Calculated properties

HSE06 + SOC predicts that electrons in the conduction band of rhombohedral Mg$_{3}$Si$_{9}$B$_{36}$C (R3m) has a Seebeck coefficient at 900 K and a carrier concentration of 1e+18 cm⁻³ of -637 μV K⁻¹, a Seebeck coefficient at 900 K and a carrier concentration of 1e+19 cm⁻³ of -439 μV K⁻¹, a Seebeck coefficient at 900 K and a carrier concentration of 1e+20 cm⁻³ of -248 μV K⁻¹ and a Seebeck coefficient at 900 K and a carrier concentration of 1e+21 cm⁻³ of -95 μV K⁻¹.

HSE06 gives Y2SnS (R-3m) a computed fundamental gap including spin–orbit effects of 0.00 eV.

r2SCAN predicts that rhombohedral LaPd$_{4}$ZnAl$_{2}$ (R$\bar{3}$m) has a ρ × λ (worst axis) of 19.8 ×10⁻¹⁶ Ω m².

r2SCAN+U predicts that triclinic Sr$_{4}$CoMn$_{2}$O$_{9}$ (P1) has a shear modulus μ of 64.6 GPa, a modulus of elasticity of 164 GPa, a Poisson ratio of 0.27, a calculated density of 5.33 g/cm^3, a bulk modulus B of 118 GPa and a universal elastic anisotropy index of 0.33.

r2SCAN+SOC gives orthorhombic Sr$_{2}$Ru$_{4}$Ge$_{2}$AsP (Amm2) a V/N of 18.9 A^3/atom.

r2SCAN predicts that LiSr2Ge3 (Fddd) has a ρ × λ (worst axis) of 251 ×10⁻¹⁶ Ω m².

r2SCAN+U predicts that orthorhombic LaMnGaO$_{5}$ (Pbam) has a shear modulus μ of 78.6 GPa, a modulus of elasticity of 206 GPa, a Poisson ratio of 0.31, a calculated density of 6.00 g/cm^3, a bulk modulus B of 177 GPa and a universal elastic anisotropy index of 0.28.

WC gives a neutral Ge monovacancy (V$_\text{Ge}$) (site 1 of 3) in trigonal SnGe$_{3}$C$_{2}$ (P3m1) (24-atom cell) a DOS within ~0.4 eV of E$_{F}$ of 0.217 states/eV per atom.

r2SCAN gives orthorhombic CaAuGaAl (Amm2) a V/N of 19.7 A^3/atom.

r2SCAN+rVV10 gives a film of orthorhombic PtGe(011) on hexagonal Ru(10$\bar{1}$0) an ideal work of separation of 3.32 J/m^2, a minimum interfacial distance of 2.36 Å and a contact potential across the interface of 0.00454 eV.

r2SCAN gives cubic plutonium hexaboride (Pm$\bar{3}$m) a net magnetic moment μ of 0.00 Bohr magnetons per atom.

HSE06 gives the Y-Ga pair (Y$_\text{Hf}$–Ga$_\text{Hf}$) in HZO (Pc) (an ordered alloy) (remark: the host may rearrange around Ga_Hf–Y_Hf(+2); shallow levels aren't counted) a maximum stable defect charge q of 2 e.